crystal, symmetry, method, remark, net magnetic moment [μB per formula unit]
PbGe₂O₆, "P312, #149", r2SCAN, -, 0.00
TaSBr, Imm2, PBEsol, -, 0.00
CrFe4Ni, F-43m, HSEsol, another spin order may be lower, 16.35
PtCoBaP₂, "I-4m2, #119", PBEsol+SOC, another spin order may be lower, 1.11
HfMgN₂, "I4₁/amd, #141", r2SCAN, -, 0.00
O3-VNaO₂, -, r2SCAN, the magnetic order is undecided, 0.00
Sn₄Nb₆Hf₄MgC₈, "P2/m, #10", r2SCAN, -, 0.00
Cr₂BaP₂, "I4/mmm, #139", r2SCAN, -, 0.00
Ni₃CoBaO₈, "R-3m, #166", WC, -, 0.97
In₇Ni₉Cs₂Sb₄, "R-3m, #166", r2SCAN+rVV10, -, 0.00
CoFe₂, "P-3m1, #164", PBEsol, -, 6.83
PaBa₃K₄O₈, "C2/m, #12", r2SCAN, -, 1.00
RuPbS₄, "Cmmm, #65", vdW-DF-cx, -, 0.00
CdCl2-type nickel(II) chloride, -, r2SCAN+U+rVV10, in its own antiferromagnetic order, 0.00
RbV2S2F, P4/mmm, r2SCAN+rVV10, -, 0.00
CoScAsO, "P4/nmm, #129", r2SCAN, the magnetic order is undecided, 0.39
NiFe₃AsP, "Pmn2₁, #31", PBEsol, another spin order may be lower, 3.95
VZrHfTe₂Se₄, "P1, #1", r2SCAN+D3(BJ)-ATM, another spin order may be lower, 1.27
FeHf₄, "I4/m, #87", LDA+SOC, -, 0.19
Nb₂Zn₂Se₅, "C2/m, #12", r2SCAN+rVV10, -, 0.00
Cu₂SrO₂, "Immm, #71", r2SCAN, -, 0.00
Hg₂Eu, "P6/mmm, #191", N12, other calculations of this phase find no net moment, 7.00
Bi₂Eu₃, "P-3m1, #164", TASK, another spin order may be lower, 21.0
Sc₂CO, "R-3m, #166", PBEsol, -, 0.00
Tl₃SeCl, "Pnma, #62", r2SCAN+rVV10, -, 0.00
Al₂PdCo₂IrMn₂, "Pmmm, #47", r2SCAN, another spin order may be lower, 9.03
LaNaGe₂O₆, "Pmn2₁, #31", r2SCAN, -, 0.00
InFeLa₃S₇, "P6₃, #173", HSE06, not the ground state, 4.00
CuAg₃Co₃Pt, "P-4m2, #115", LAK, another spin order may be lower, 6.02
SnMnBa, "P4/nmm, #129", HISS, -, 0.00
Tc₂WCsAs₃, "P2₁/m, #11", r2SCAN+rVV10, -, 0.00
CoIrMnSi, "Imm2, #44", HSE06, another spin order may be lower, 5.02